Formula	Space group	System	Method	Remark	Result
Sr$_{2}$RhO$_{4}$	I4$_{1}$/acd, no. 142	temp. 300 K	r2SCAN	-	lattice thermal conductivity (a) 3.4 W/(m K); lattice thermal conductivity (b) 3.4 W/(m K); lattice thermal conductivity (c) 3.0 W/(m K)
EuAu$_{3}$(CN)$_{6}$·3H$_{2}$O	P6$_{3}$/mcm, no. 193	-	r2SCAN+rVV10	-	sizes of spin moments (with spin-orbit coupling, Eu) 6.12 μB; net spin moment (with spin-orbit coupling) 6.23 μB per formula unit
La$_{3}$Ir$_{8}$In	R3m, no. 160	-	r2SCAN	-	electrons per atom (filled shells, In 5s) 1.2; band centre from the Fermi level (filled shells, In 5s) -5.80 eV; electrons per atom (filled shells, In 5p) 1.9; band centre from the Fermi level (filled shells, In 5p) -3.87 eV
Dy2OSeF2	P63/m	-	r2SCAN	-	elastic constant (C11) 164 GPa; elastic constant (C12) 59.6 GPa; elastic constant (C13) 64.2 GPa; elastic constant (C33) 215 GPa; elastic constant (C44) 56.3 GPa
BaIn$_{2}$Br$_{6}$	R3, no. 146	-	r2SCAN+rVV10	-	electron density of states mass 0.63 m_e; effective density of conduction states at 300 K 1.3e+19 per cm³; distance to the next conduction band 2.01 eV; hole mass 1.6 m_e; hole density of states mass 3.2 m_e; effective density of valence states at 300 K 1.5e+20 per cm³
Si (111) covered by V$_{3}$Si, with interfacial Al	-	-	r2SCAN	-	interface energy 0.71 J/m²
Ti$_{2}$MoSi$_{2}$	C2/m, no. 12	-	PBEsol	-	lowest optical phonon at the zone centre (negative if imaginary) 38.02 cm⁻¹
Rb$_{2}$Pt(IO$_{3}$)$_{6}$	R-3, no. 148	temp. 600 K	r2SCAN	-	frequency below which heat is carried (50%) 34 cm-1; frequency below which heat is carried (90%) 159 cm-1
marcasite-type OsTe$_{2}$	-	-	r2SCAN + SOC	The undoped crystal's own electrons and holes change the coefficient by 10 μV/K or more up to 10¹⁹ per cm³ at 900 K, and the second set's often at heavier doping and lower temperature too. Those values hang on the gap, and on giving electrons and holes the same relaxation time. r2SCAN usually makes a gap too narrow. HSE06 gives these bands a gap of 1.07 eV	undoped conductivity over relaxation time (600 K) 0.0053 ×10¹⁸ per Ω m s; undoped conductivity over relaxation time (900 K) 0.11 ×10¹⁸ per Ω m s
Ba$_{2}$HgSb$_{2}$	Cmc2$_{1}$, no. 36	-	r2SCAN+rVV10	-	distance to the next valence band 0.03 eV
Rb$_{2}$CuScBr$_{6}$	Fm-3m, no. 225	-	r2SCAN + SOC	-	valence spin splitting 0.00 meV; valence spin splitting coefficient α 0.00 eV Å; conduction split off energy 0.034 eV; conduction spin splitting 0.00 meV; conduction spin splitting coefficient α 0.00 eV Å
Ba$_{6}$Ca$_{5}$	Immm, no. 71	-	r2SCAN	-	resistivity times mean free path along worst axis 95.3 ×10⁻¹⁶ Ω m²; spin polarisation of current 4 %
Pd$_{2}$AuSi$_{4}$	R-3m, no. 166	-	r2SCAN	-	plasma frequency 5.93 eV; rms Fermi velocity 9.07 ×10⁵ m/s; resistivity times mean free path 13.3 ×10⁻¹⁶ Ω m²; lowest plasma frequency 5.14 eV; highest plasma frequency 6.28 eV; resistivity times mean free path along best axis 12.0 ×10⁻¹⁶ Ω m²
CuCoAlSe$_{4}$	P4$_{1}$22, no. 91	temp. 300 K	r2SCAN	-	median free path (heat carriers) 87 nm; median speed (heat carriers) 2.3 km/s; median lifetime (heat carriers) 36 ps
KMgBi	P4/nmm	neutral Mg vacancy	r2SCAN	-	change of the net moment by a vacancy 0.00 μB
CaBi$_{2}$Te$_{4}$	R-3m, no. 166	holes	HSE06 + SOC	-	Seebeck coefficient at 300 K (doping 1e+18 per cm³) 322 μV/K; Seebeck coefficient at 300 K (doping 1e+19 per cm³) 186 μV/K; Seebeck coefficient at 300 K (doping 1e+20 per cm³) 69 μV/K